DFT results

| Formula | Symmetry | Theory | Remark | Result |
|---|---|---|---|---|
| Ba2Mg6Sn3 | #189 | r2SCAN meta-GGA | - | volume of the unit cell (Z = 1) 327.7 Å³; volume per atom 29.80 Å³ |
| Zr2Si | #140 | r2SCAN meta-GGA | - | unit cell volume 232.8 Å³; number of atoms in the cell 12 |
| YPtSb | #216 | r2SCAN meta-GGA | - | unit cell volume (12 atoms) 285.5 Å³ |
| Fe6Zn2CN | #12 | r2SCAN meta-GGA | - | unit cell volume 224.4 Å³; number of atoms in the cell 20 |
| ordered Hf0.5Zr0.5O2 | #88 | SevenNet-l3i5 (machine-learned potential) | - | cell volume V 276.4 Å³; number of atoms in the cell 24 |
| ZrFe2Sb | #194 | PET-OMat-S (machine-learned potential) | not the ground state | unit cell volume (8 atoms) 130.7 Å³ |
| TiNb3Ga4 | #25 | PET-OMat-S (machine-learned potential) | - | unit cell volume 133.8 Å³; number of atoms in the cell 8 |
| Al5N2As3 | Imm2 | PET-OMat-S (machine-learned potential) | - | conventional cell volume 345.1 Å³; number of atoms in the cell 20 |